Calculated properties

MgCoSi2O6 in #15 | r2SCAN+U | distance to the next valence band of its spin 0.15 eV